DD-RSH-CAM gives an O vacancy defect in wolframite-type GaTaO4 in P2/c, monoclinic (site 4g at 0.23 0.11 0.92) a (2+/0) charge transition level above the VBM of 4.52 eV, a (2+/0) charge transition level below the CBM of 1.83 eV, a (0/1-) charge transition level above the VBM of 5.35 eV, a (0/1-) charge transition level below the CBM of 1.00 eV, a (1-/2-) charge transition level above the VBM of 6.00 eV and a (1-/2-) charge transition level below the CBM of 0.36 eV.

r2SCAN with HSE06 band edges gives an Al vacancy defect in ordered In0.25Al0.75P in P-43m, cubic a (2-/3-) charge transition level above the VBM of 1.70 eV and a (2-/3-) charge transition level below the CBM of 0.71 eV.

r2SCAN with HSE06 band edges predicts that Pr on the Zn site in ordered ZnSe0.2S0.8 in I-4m2, tetragonal (site 4e at 0 0 0.4) (remark: 4f levels left out) has a (1+/0) charge transition level above the VBM of 3.01 eV and a (1+/0) charge transition level below the CBM of 0.03 eV.

DD-RSH-CAM predicts that F on O's site in Sc2(SeO3)3 in P63/m (site 12i at 0.17 0.75 0.58) has a (1+/0) charge transition level above the VBM of 3.84 eV, a (1+/0) charge transition level below the CBM of 4.15 eV, a (0/1-) charge transition level above the VBM of 5.01 eV and a (0/1-) charge transition level below the CBM of 2.99 eV.

HSE predicts that a Ti-on-Sr antisite in antiferrodistortive SrTiO3 (remark: further charges may be stable; By its imaginary polar vibration the perfect crystal would distort at 0 K, and these numbers are for the undistorted form) has a (2+/1+) charge transition level above the VBM of 2.67 eV and a (2+/1+) charge transition level below the CBM of 0.72 eV.

r2SCAN+rVV10 with HSE06 band edges predicts that Cd on Cu's site in CuCdAlTe3 in Cm has a (1+/0) charge transition level above the VBM of 1.49 eV and a (1+/0) charge transition level below the CBM of 0.02 eV.

DD-RSH-CAM predicts that an O vacancy defect in Ba3Lu4O9 in R32, rhombohedral (remark: further charges may be stable; The perfect crystal gains by a distortion that a defect or a carrier set off in another calculation, so it is probably unstable at 0 K, and these numbers are for the undistorted form; From another starting structure this defect rearranged the whole cell, so a lower form exists, its energies are upper limits, and its levels may be wrong) has a (2+/1+) charge transition level above the VBM of 3.80 eV, a (2+/1+) charge transition level below the CBM of 2.18 eV, a (1+/0) charge transition level above the VBM of 4.82 eV and a (1+/0) charge transition level below the CBM of 1.16 eV.

DD-RSH-CAM predicts that a C vacancy defect in Be2C in Fm-3m, cubic (remark: further charges may be stable) has a (2+/1+) charge transition level above the VBM of 1.68 eV and a (2+/1+) charge transition level below the CBM of 0.39 eV.